DFT results

| Compound | Space group | Theory | Remark | Result |
|---|---|---|---|---|
| SnTa$_3$ | Pm-3n, no. 223 | r2SCAN meta-GGA | - | unit cell volume (8 atoms) 148.3 Å³; volume per atom 18.54 Å³ |
| Co$_2$PdRu$_2$Mn | P4mm, no. 99 | DFT (PBEsol) | not the ground state | unit cell volume 73.55 Å³; number of formula units Z 1 |
| ZrZnCu$_2$Se$_4$ | I-42m, no. 121 | DFT (PBE) | - | unit cell volume 383.9 Å³; number of formula units Z 2 |
| AgIr$_2$Cd$_3$ | P4/mmm, no. 123 | r2SCAN-L | - | unit cell volume (Z = 1) 105.7 Å³; volume per atom 17.61 Å³ |
| Ag2CdGeS4 | I-4 | DFT (PBEsol) | - | unit cell volume 357.2 Å³; number of formula units Z 2 |
| Nb$_2$Rb$_3$AsSe$_{11}$ | Cc, no. 9 | BLYP | it relaxed far from the starting structure | unit cell volume 2441 Å³; number of formula units Z 4; volume per atom 35.89 Å³ |
| AlIn$_4$P$_3$Sb$_2$ | Imm2, no. 44 | r2SCAN meta-GGA | - | unit cell volume (20 atoms) 561.8 Å³ |
| B2SeS | R3m | HSE06+D3 | - | unit cell volume (hexagonal axes, 12 atoms) 171.1 Å³ |
| La$_3$Ge$_2$Si$_2$ | C2/m, no. 12 | r2SCAN meta-GGA | - | unit cell volume 350.7 Å³; number of formula units Z 2; volume per atom 25.05 Å³ |
| RuNbN | P4/nmm, no. 129 | DFT (PBEsol) | - | unit cell volume (6 atoms) 70.59 Å³ |
| CrVGeC | P-3m1, no. 164 | r2SCAN meta-GGA | - | unit cell volume (8 atoms) 95.12 Å³ |
| Ga$_8$N$_2$As$_3$PSb$_2$ | C2, no. 5 | HSE06 hybrid DFT | - | unit cell volume 643.9 Å³; number of formula units Z 2; volume per atom 20.12 Å³ |